Computed values

compound & symmetry & functional & remark & result \\
\hline
Zn3S2Se & R3m & DFT-HSE06 & - & unit-cell volume (hexagonal axes) 756.1 Å³; number of atoms in the cell 36; volume per atom 21.00 Å³ \\
copper indium oxide Cu$_6$InO$_8$ & Fm$\bar{3}$m & DFT-r2SCAN & - & unit cell volume 764.4 Å³; number of atoms in the cell 60 \\
indium gallium nitride InGaN$_2$ & P3m1 & DFT-r2SCAN & - & unit cell volume 54.03 Å³; number of formula units Z 1 \\
Cu-Co compound CuCo$_5$ & P$\bar{6}$2m & DFT-PBEsol & - & conventional cell volume 63.08 Å³; number of atoms in the cell 6 \\
scandium aluminum oxide ScAl$_3$O$_6$ & Cm & DFT-PBE & - & volume of the unit cell (Z = 2) 198.6 Å³ \\
La-Mg-Mn-Bi compound La$_4$Mg$_3$MnBi$_4$ & P$\bar{4}$2m & r2SCAN+rVV10 & - & conventional cell volume (Z = 1) 345.5 Å³ \\
NbAsO$_5$ & P4/nmm & DFT-PBE & - & cell volume 190.0 Å³; number of formula units Z 2 \\
Mo-Co compound MoCo & Pmma & rVV10 & - & unit-cell volume (Z = 2) 52.76 Å³; volume per atom 13.19 Å³ \\
lead hafnium titanium oxide Pb$_2$HfTiO$_6$ & I4mm & SevenNet-0 (machine-learned potential) & - & unit-cell volume 274.8 Å³; number of formula units Z 2; volume per atom 13.74 Å³ \\
La2YMn3P3O3 & P4/nmm & DFT-r2SCAN & - & cell volume V (Z = 2) 420.7 Å³ \\
copper aluminum sulfide Cu$_3$AlS$_4$ & I$\bar{4}$2m & MS-B86bl & - & cell volume V (16 atoms) 291.1 Å³ \\
sodium calcium yttrium oxide NaCa$_2$YO$_4$ & I4/mmm & DFT-r2SCAN & - & volume of the conventional unit cell (Z = 2) 217.1 Å³; volume per atom 13.57 Å³ \\
Zr$_{20}$Sb$_{12}$N$_3$Te & P$\bar{3}$1m & DFT-r2SCAN & - & unit cell volume (36 atoms) 747.4 Å³ \\
La$_3$SbTe$_3$ & C2 & r2SCAN+rVV10 & - & volume of the unit cell (28 atoms) 902.2 Å³ \\
lithium thallium oxide Li$_5$TlO$_3$ & R3m & r2SCANh & - & unit cell volume (hexagonal axes, 27 atoms) 293.2 Å³; volume per atom 10.86 Å³ \\
orthorhombic LiNaRbH3 & Imm2 & DFT-PBEsol & - & volume of the unit cell 186.6 Å³; number of formula units Z 2 \\
lead cadmium fluoride Pb$_2$CdF$_6$ & P$\bar{3}$m1 & DFT-r2SCAN & - & volume of the conventional unit cell (9 atoms) 142.7 Å³ \\
MnO2 & Fd-3m & CHGNet 0.3.0 (machine-learned potential) & not the ground state & volume of the unit cell (48 atoms) 564.7 Å³ \\
zinc-blende CuCl & F$\bar{4}$3m & PET-OMAD-S (machine-learned potential) & - & cell volume V 147.8 Å³; number of atoms in the cell 8 \\
V6CrGe & Pm-3 & DFT-r2SCAN & - & conventional cell volume 104.3 Å³; number of formula units Z 1 \\
lead tantalum selenide PbTaSe$_2$ & P$\bar{6}$m2 & vdW-DF2 & - & unit-cell volume 109.7 Å³; number of atoms in the cell 4; volume per atom 27.42 Å³ \\
AlCu3 & Pmmm & DFT-r2SCAN & - & conventional cell volume (Z = 1) 48.57 Å³ \\
W-Ir-Pt compound W$_2$IrPt$_5$ & Amm2 & PET-OMat-S (machine-learned potential) & - & volume of the unit cell (16 atoms) 247.2 Å³ \\
Cr3VN4 & P-6m2 & DFT-PBE & - & unit cell volume (Z = 1) 65.44 Å³ \\
potassium cobalt oxide K$_5$Co$_2$O$_4$ & P$\bar{1}$ & DFT-r2SCAN & - & volume of the unit cell (22 atoms) 444.2 Å³; volume per atom 20.19 Å³ \\
ZrSi2CGe2 & P3m1 & AM05 & - & cell volume V (Z = 1) 97.40 Å³ \\
ordered Al$_{0.5}$Ga$_{0.5}$Sb & P$\bar{4}$m2 & DFT-PBE & - & volume of the unit cell 121.1 Å³; number of atoms in the cell 4; volume per atom 30.28 Å³ \\
Ba-Hg-Sn compound BaHgSn & P$\bar{6}$m2 & WC & - & unit cell volume 96.10 Å³; number of atoms in the cell 3 \\
Fe-Pt compound FePt & Pm$\bar{3}$m & DFT-PBEsol & not the ground state & unit-cell volume (Z = 1) 27.55 Å³ \\
magnesium zinc selenide Mg$_3$ZnSe$_4$ & P$\bar{4}$3m & AM05 & - & cell volume 205.9 Å³; number of formula units Z 1 \\
zirconium cobalt nickel phosphide ZrCoNi$_2$P & Pmm2 & r2SCAN+rVV10 & - & unit-cell volume (60 atoms) 778.2 Å³; volume per atom 12.97 Å³ \\
Co-Au compound CoAu$_3$ & I4/mmm & EAM (force field) & not the ground state & volume of the conventional unit cell 123.9 Å³; number of formula units Z 2 \\